Computed values

According to the RPA on formation and cohesion (on r2SCAN's orbitals), TaO (tantalum oxide) (space group #221) has a cohesive energy in the random-phase approximation of 7.37 eV atom⁻¹ and an E_f (RPA) of -2.11 eV atom⁻¹. At the the RPA on formation and cohesion (on r2SCAN's orbitals) level, HfZr3O8 (space group I-42m) shows a cohesive energy in the random-phase approximation of 7.33 eV atom⁻¹.